Simulation summary

1. Zr5PtPb2 in I4/mcm: r²SCAN total magnetic moment 0.00 μB per formula unit
2. Cu3Sn4I in C2/m: r²SCAN+rVV10 total magnetic moment 0.00 μB per formula unit
3. LuZrHgGa2 in P4_2/mnm: GGA-PBE total magnetic moment 0.00 μB per formula unit
4. Pd7Sb in Fm-3m: r²SCAN total magnetic moment 0.00 μB per formula unit
5. Rb2MgCoF6 in P4/mmm: r²SCAN+U total magnetic moment 0.00 μB per formula unit
6. Sc5Mg in P4/mmm: r²SCAN total magnetic moment 1.71 μB per formula unit
7. Cr5S8 in C2/m: r²SCAN (remark: the magnetic order is undecided) total magnetic moment 8.00 μB per formula unit
8. CdCrO3 in Pnma: r²SCAN+U total magnetic moment 0.00 μB per formula unit
9. K2CuTaSe4 in Fddd: r²SCAN total magnetic moment 0.00 μB per formula unit
10. HfTiSbSe6 in C2/m: r²SCAN+rVV10 total magnetic moment 0.00 μB per formula unit
11. Na2NiF4 in P2_1/c: r²SCAN total magnetic moment 0.00 μB per formula unit
12. Ba2BiHgO6 in Fm-3m: r²SCAN total magnetic moment 0.00 μB per formula unit
13. Ag2ReO4 in P3m1: GGA-PBEsol total magnetic moment 0.00 μB per formula unit
14. ZrZnAl2 in P4_2/mmc: r²SCAN total magnetic moment 0.00 μB per formula unit
15. Heusler MoCo2Ge: r²SCAN (remark: another spin order may be lower) total magnetic moment 4.00 μB per formula unit
16. NdNiSb2 in P4/nmm: PBEsol+SOC (remark: other calculations of this phase find no net moment) total magnetic moment 3.28 μB per formula unit
17. RbBaTiTaO6 in P3m1: r²SCAN total magnetic moment 0.00 μB per formula unit
18. NaAlVO4F in C2/c: r²SCAN+rVV10 total magnetic moment 0.00 μB per formula unit
19. K4EuSi3O9 in Ama2: r²SCAN total magnetic moment 7.00 μB per formula unit
20. YZrNi10 in Pmmm: r²SCAN total magnetic moment 3.42 μB per formula unit
21. AgPt2Se4 in P2/m: r²SCAN+rVV10 total magnetic moment 0.00 μB per formula unit
22. VCo2 in P-3m1: revTPSS (remark: another spin order may be lower) total magnetic moment 1.75 μB per formula unit
23. CoNiIr in Cmcm: r²SCAN total magnetic moment 3.43 μB per formula unit
24. Li4Pt2PbSi in P-4m2: r²SCAN total magnetic moment 0.00 μB per formula unit